{"compound": "Mg2Cd2ZnTe5", "space_group": "I-4m2", "method": "PBEsol", "volume of the conventional unit cell [Å³]": 651.4, "number of atoms in the cell": 20}
{"compound": "Cs2GeSbOS3I", "space_group": "P21", "method": "r2SCAN+rVV10", "cell volume V [Å³]": 565.2, "number of atoms in the cell": 18, "volume per atom [Å³]": 31.40}